| Formula | Symmetry | Functional | Result |
|---|---|---|---|
| F6 Rb2 Ti1 | P6₃mc, #186 | DFT (r2SCAN) | frequency of the most intense Raman mode 597 cm^-1; strongest Raman peak area as % of total spectral area 40; Raman scattering efficiency of the most intense mode 46 ×10⁻⁹ per cm per sr; differential Raman cross section per unit volume summed over all lines 110 ×10⁻⁹ per cm per sr; mean ε∞ 2.20 |
| Ag3VTe4 | P-43m | r²SCAN+rVV10 and r²SCAN | frequency of the most intense Raman mode 147 cm^-1; strongest Raman peak area as % of total spectral area 50; Raman scattering efficiency of the most intense mode 10000 ×10⁻⁹ per cm per sr; differential Raman cross section per unit volume summed over all lines 20000 ×10⁻⁹ per cm per sr; mean ε∞ 8.23 |
| Heusler Ru₂VGa | - | DFT (r2SCAN) | frequency of the most intense Raman mode 252 cm^-1 |
| ordered Ba₀.₅Sr₀.₅Te₀.₅Se₀.₅ | R3m, #160 | r²SCAN+rVV10 and r²SCAN | frequency of the most intense Raman mode 144 cm^-1; strongest Raman peak area as % of total spectral area 47; Raman scattering efficiency of the most intense mode 52 ×10⁻⁹ per cm per sr; differential Raman cross section per unit volume summed over all lines 110 ×10⁻⁹ per cm per sr; mean ε∞ 5.15 |
| LiNbO3-type MgTiO₃ | - | DFT (r2SCAN) | frequency of the most intense Raman mode 600 cm^-1; strongest Raman peak area as % of total spectral area 26; Raman scattering efficiency of the most intense mode 790 ×10⁻⁹ per cm per sr; differential Raman cross section per unit volume summed over all lines 3100 ×10⁻⁹ per cm per sr; mean ε∞ 4.69 |
| Ba1 O6 Si1 Te1 | P312, #149 | DFT (r2SCAN) | frequency of the most intense Raman mode 743 cm^-1; strongest Raman peak area as % of total spectral area 63; Raman scattering efficiency of the most intense mode 280 ×10⁻⁹ per cm per sr; differential Raman cross section per unit volume summed over all lines 450 ×10⁻⁹ per cm per sr; mean ε∞ 3.17 |
| eringaite (Ca₃Sc₂Si₃O₁₂) | - | DFT (r2SCAN) | frequency of the most intense Raman mode 375 cm^-1; strongest Raman peak area as % of total spectral area 20; Raman scattering efficiency of the most intense mode 23 ×10⁻⁹ per cm per sr; differential Raman cross section per unit volume summed over all lines 110 ×10⁻⁹ per cm per sr; mean ε∞ 3.33 |
| InSnF3 | Cm | r²SCAN+rVV10 and r²SCAN | frequency of the most intense Raman mode 69 cm^-1; strongest Raman peak area as % of total spectral area 40; Raman scattering efficiency of the most intense mode 1800 ×10⁻⁹ per cm per sr; differential Raman cross section per unit volume summed over all lines 4400 ×10⁻⁹ per cm per sr; mean ε∞ 4.31 |